chalcopyrite AgGaTe₂
functional: HSE06 with spin–orbit coupling
equilibrium electron-hole pair density of the undoped crystal at 600 K: 2.8e+14 per cm³
equilibrium electron-hole pair density of the undoped crystal at 900 K: 1.9e+16 per cm³

Co2MnSe4 (Fd-3m), at 600 K
functional: r²SCAN
lattice thermal conductivity: 5.8 W/(m·K)
lattice contribution to thermal conductivity in the isotopically pure limit: 5.9 W/(m·K)
lattice thermal conductivity at a grain size of 100 nm: 3.6 W/(m·K)
phononic thermal diffusivity: 2.7 mm²/s
CV per unit volume: 2.16 MJ/(m³ K)
heat-capacity-weighted phonon–phonon linewidth in per cent of frequency: 1.2

Ti5Nb (P6/mmm)
functional: MS0
DOS near EF (about ±0.2 eV): 1.053 states/eV per atom

Al (100)/MnO (100) interface
functional: r²SCAN+rVV10 with HSE06 band edges
remark: this method failed a lab check: a barrier's change between two metals on one substrate
electron injection barrier: 1.16 eV
hole injection barrier: 1.85 eV

Yb₂O₂Te (P3̄m1, No. 164), external pressure of 3 GPa
functional: WC+SOC
calculated VBM–CBM gap: 0.00 eV

ZrMoO4 (P21/c)
functional: r²SCAN
calculated VBM–CBM gap: 0.12 eV

Ga2AlN3 (P3m1), +3% uniaxial strain along [0001]
functional: r²SCAN
mean atomic volume: 11.3 Å³ per atom

TlPbO(AsO₄) (C2/c, No. 15)
functional: r²SCAN
magnitude of e²qQ/h at the As site: 22.0 MHz
highest zero-field quadrupole resonance frequency of the As nuclei: 12.3 MHz

silver nickel rhodium oxide Ag₂NiRhO₄ (P2/m, No. 10)
functional: r²SCAN+U
O 2p PDOS per atom integrated over occupied states: 5.0
occupied O 2p band center relative to the Fermi level: -4.23 eV

Ge₃C (P6̄m2, No. 187)
functional: GGA-PBEsol
K0: 88 GPa

rubidium silver iodide Rb₂AgI₃ (Pnma, No. 62)
functional: r²SCAN+rVV10
Rb 4p PDOS per atom integrated over occupied states: 6.0
centre of gravity of the occupied Rb 4p states with respect to the top of the valence band: -10.03 eV
Ag 4d PDOS per atom integrated over occupied states: 10
centre of gravity of the occupied Ag 4d states with respect to the top of the valence band: -2.54 eV
I 5p PDOS per atom integrated over occupied states: 5.6
centre of gravity of the occupied I 5p states with respect to the top of the valence band: -1.33 eV

RbOH·H₂O (Cmc2₁, No. 36), free holes
functional: HSE06 with spin–orbit coupling
remark: The holes are so heavy that they may hop rather than move in bands, which the calculation assumes
Seebeck coefficient (1e+18 cm⁻³ doping, 600 K): 903 μV/K
Seebeck coefficient (1e+19 cm⁻³ doping, 600 K): 705 μV/K
Seebeck coefficient (1e+20 cm⁻³ doping, 600 K): 506 μV/K
Seebeck coefficient (1e+21 cm⁻³ doping, 600 K): 308 μV/K

Li2Ba6AgRe3N12 (P21/m)
functional: r²SCAN with the gap of HSE06, with independent particles
imaginary refractive index k of the film at 193 nm: 1.16
film refractive index at 193 nm: 2.23

intermetallic ScMnNi₂(111) (P4/mmm, No. 123)
functional: r²SCAN
surface energy: 1.52 J/m2

CoWB metallic glass (atomic ratio Co:W:B = 62:5:33)
functional: r²SCAN
remark: a learned potential made the glass; this method failed its lab check
lattice component of the thermal conductivity at room temperature: 0.79 W/(m·K)

aluminum niobium oxide AlNbO₄ (C2/c, No. 15)
functional: GGA-PBEsol
mean atomic volume: 9.4 Å³ per atom

barium lanthanum sulfide BaLa₂S₄ (I4̄2d, No. 122)
functional: r²SCAN with the gap of HSE06, with independent particles
imaginary refractive index k of the film at 193 nm: 1.83
film refractive index at 193 nm: 2.42

SnSbAs₂ (R3m, No. 160), Cd incorporated on the Sb sublattice, 1 of 7 replaced
functional: r²SCAN+rVV10
a-axis lattice constant: 3.958 Å
c lattice constant: 22.00 Å
average bond length at the dopant site (3 nearest neighbors): 2.802 Å
atomic volume change ΔΩ/Ω0: -3.225 %

hafnium niobium nitride HfNbN (P4/nmm, No. 129)
functional: r²SCAN
average Bader volume per Hf atom: 12.3 Å³
average Bader volume per Nb atom: 17.6 Å³
average Bader volume per N atom: 12.2 Å³

stannite Cu₂HgSiTe₄, external pressure of 4 GPa
functional: r²SCAN0
remark: doubtful: the k-points may have missed a band edge, or a crossing of bands
calculated VBM–CBM gap: 1.80 eV

C₃₈H₂₂ (P2₁/c, No. 14), external pressure of 0.5 GPa
functional: LDA
hole eff. mass (directional harmonic avg.): 2.794 m_e

intermetallic In₂Bi (Cmcm, No. 63)
functional: r²SCAN+rVV10
ΔEf: 0.00 eV per atom

Ge5Te4Se (C2/m)
functional: r²SCAN+rVV10
energy above the convex hull: 61 meV per atom
cohesive energy of the solid: 3.34 eV per atom
density ρ: 6.27 g/cm³
formation energy with SOC: -0.036 eV per atom

magnesium scandium sulfide Mg₂ScS₃ (P3̄m1, No. 164)
functional: r²SCAN
light transmittance τv of a 10 nm layer: 89 %
spectral width of the indefinite-permittivity range: 0.91 eV
average interband ε₂ between 800 and 2500 nm: 0.25